At the PBEsol level, orthorhombic GaSc3N4 (Imm2) shows a cell volume V of 203.0 Å³ and a number of formula units Z of 2.
According to r2SCAN+rVV10, monoclinic Y2GeTe4 (C2/m) has a cell volume (Z = 2) of 456.1 Å³.
According to r2SCAN+U, CoSc2RuO6 (R3) has a unit-cell volume (hexagonal axes, Z = 3) of 334.2 Å³.
According to PET-OMAD-S (machine-learned potential), Cd4MgSTe4 (R3m) has a volume of the unit cell (hexagonal axes) of 960.7 Å³ and a number of formula units Z of 3.